According to HISS, SnPbTe2 (R3m, rhombohedral) has a volume of 35.0 Å³ per atom.
At the r²SCAN level, the N-Te pair (N_P–Te_P) in zinc-blende GaP (remark: the host may rearrange around N_P–Te_P(-1)) shows a charge-state transition level (+1/-1) referenced to the VBM of 1.57 eV.
According to ensemble Monte Carlo (on r²SCAN's valleys corrected by HSE06, with an input set by hand), Zn2SrO3 (Cmc2_1, orthorhombic) (bands: hse06, direction: fastest, kelvin: 300, field: 100, length: 50, height: 1.37) (remark: with an input chosen by hand) has a peak electron drift velocity of 2.00 10⁷ cm/s, a field strength at which the electron drift velocity rises to 90% of its maximum of 280 kV/cm, an electron peak-velocity field of 370 kV/cm, an electron drift velocity reduction from E_peak to 2E_peak of 33 %, an electron v_d (100 kV/cm) of 0.98 10⁷ cm/s and an average electron energy at 100 kV/cm of 0.053 eV.
At the r²SCAN level, Sc2S3 (C2/m) shows a volume of 21.3 Å³ per atom.
At the HSE06 + spin-orbit coupling level, electrons in ZnInPS (R3m) shows a Seebeck coefficient at 300 K and a carrier concentration of 1e+18 cm⁻³ of -261 uV/K, a Seebeck coefficient at 300 K and a carrier concentration of 1e+19 cm⁻³ of -99 uV/K and a Seebeck coefficient at 300 K and a carrier concentration of 1e+20 cm⁻³ of -27 uV/K.
According to r²SCAN, Au6Pd5Mn (Cmmm, orthorhombic) has a bandgap calculated with spin–orbit coupling (SOC) of 0.00 eV.
According to r²SCAN+rVV10, AlZnCd2MgLiS6 (P1, triclinic) has a calculated density of 3.43 g/cm3, an energy above the lowest-energy combination of other phases of 22 meV atom⁻¹ and an E_coh of 3.67 eV atom⁻¹.
According to r²SCAN + spin-orbit coupling, p-type conduction in SnTiO4 (Cmmm, orthorhombic) has a Seebeck coefficient at 600 K and a carrier concentration of 1e+18 cm⁻³ of 654 uV/K, a Seebeck coefficient at 600 K and a carrier concentration of 1e+19 cm⁻³ of 456 uV/K, a Seebeck coefficient at 600 K and a carrier concentration of 1e+20 cm⁻³ of 262 uV/K and a Seebeck coefficient at 600 K and a carrier concentration of 1e+21 cm⁻³ of 102 uV/K.
At the r²SCAN level, RuCuLaBaO6 (P1, triclinic) shows an elastic constant C45 of 1.9 GPa, an elastic constant C46 of 4.0 GPa and an elastic constant C56 of -5.5 GPa.
According to r²SCAN+U+rVV10, Ti2I2BrCl (Pmn21) has a theoretical smallest direct band-gap energy E_g,dir of 2.13 eV and a bandgap calculated with spin–orbit coupling (SOC) of 2.08 eV.
According to HSE, CdCl2-type CoCl2 has a largest magnitude of the magnetisation integrated over one Co-centred atomic sphere of 2.68 μB and a largest magnitude of the magnetisation integrated over one Cl-centred atomic sphere of 0.11 μB. When it is measured, the ordered moment is 3.1 μB (rhombohedral, for Co, neutron diffraction).
According to HSE, the NbCu3SeS3(10-11) surface (R3m, rhombohedral) (outermost layer a half-occupied layer of Cu, subsurface 2 S, from the bulk band edges) has a surface IP of 5.21 eV.